Formula & Space group & Case & Functional & Remark & Result \\
\hline
As2Se3 & Pnma & As on Se's site, site 4c at 0.21 0.25 0.31, in the growth that favours it most & r2SCAN+rVV10 with HSE06 band edges & The perfect crystal gains by a distortion that a defect or a carrier set off in another calculation, so it is probably unstable at 0 K, and these numbers are for the undistorted form & formation energy with Fermi level at valence band top (charge 0) 1.24 eV; formation energy with Fermi level at valence band top (charge -1) 1.25 eV \\
ZrS3 & Cmcm & N on S's site, site 8g at 0.2 0.91 0.25, in the growth that favours it most & r2SCAN+rVV10 with HSE06 band edges & - & formation energy with Fermi level at valence band top (charge +1) 2.42 eV; formation energy with Fermi level at valence band top (charge 0) 2.56 eV; formation energy with Fermi level at valence band top (charge -1) 3.65 eV \\
c-indium(III) oxide & - & native In interstitial, under the most favorable growth conditions for the defect & r2SCAN with HSE06 band edges & further charges may be stable & formation energy with Fermi level at valence band top (charge +3) -3.98 eV \\
Li$_{2}$PdO$_{2}$ & Immm & Tm atom occupying a Pd lattice site, under the most favorable growth conditions for the defect & r2SCAN with HSE06 band edges & further charges may be stable & formation energy with Fermi level at valence band top (charge 0) 2.65 eV \\
zinc aluminate spinel & - & Mn atom occupying a Zn lattice site, under the most favorable growth conditions for the defect & r2SCAN with HSE06 band edges & - & formation energy with Fermi level at valence band top (charge +3) -3.58 eV; formation energy with Fermi level at valence band top (charge +2) -3.08 eV; formation energy with Fermi level at valence band top (charge +1) -2.09 eV \\
CaY2S4 & Pnma & S vacancy, site 4c at 0.03 0.25 0.88, in the growth that favours it most & r2SCAN with HSE06 band edges & further charges may be stable & formation energy with Fermi level at valence band top (charge +2) -2.25 eV \\
TlAlGeS3 & P21/m & Ce on Ge's site, in the growth that favours it most & r2SCAN with HSE06 band edges & further charges may be stable & formation energy with Fermi level at valence band top (charge +2) 2.69 eV; formation energy with Fermi level at valence band top (charge +1) 2.42 eV; formation energy with Fermi level at valence band top (charge 0) 2.80 eV \\
CsPrS$_{2}$ & R$\bar{3}$m & F atom occupying a S lattice site, under the most favorable growth conditions for the defect & r2SCAN+rVV10 with HSE06 band edges & further charges may be stable & formation energy with Fermi level at valence band top (charge +1) -2.03 eV; formation energy with Fermi level at valence band top (charge 0) 0.93 eV \\
BeCN$_{2}$ & I$\bar{4}$2d & Sc atom occupying a Be lattice site, atomic chemical potentials pinned by the products of host decomposition & r2SCAN with HSE06 band edges & - & formation energy with Fermi level at valence band top (charge 0) 3.10 eV; formation energy with Fermi level at valence band top (charge -1) 6.61 eV; formation energy with Fermi level at valence band top (charge -2) 11.86 eV; formation energy with Fermi level at valence band top (charge -3) 17.39 eV \\
monoclinic MgCu2SiTe3S & Cm, No. 8 & F on the S site, under the most favorable growth conditions for the defect & r2SCAN+rVV10 with HSE06 band edges & - & formation energy with Fermi level at valence band top (charge +1) 1.42 eV; formation energy with Fermi level at valence band top (charge 0) 2.69 eV; formation energy with Fermi level at valence band top (charge -1) 2.99 eV \\
calcium orthostannate & Pbam & Nd atom occupying a Ca lattice site, under the most favorable growth conditions for the defect & r2SCAN with HSE06 band edges & - & formation energy with Fermi level at valence band top (charge +1) -2.93 eV; formation energy with Fermi level at valence band top (charge 0) 1.52 eV; formation energy with Fermi level at valence band top (charge -1) 6.35 eV \\
N-wollastonite (YSiO$_{2}$N) & C2/c & Eu atom occupying an Y lattice site, 4a site at x = 0, y = 0, z = 0, growth conditions giving the lowest defect formation energy & r2SCAN with HSE06 band edges & By its imaginary polar vibration the perfect crystal would distort at 0 K, and these numbers are for the undistorted form & formation energy with Fermi level at valence band top (charge +1) -0.33 eV; formation energy with Fermi level at valence band top (charge 0) 0.43 eV; formation energy with Fermi level at valence band top (charge -1) 3.79 eV \\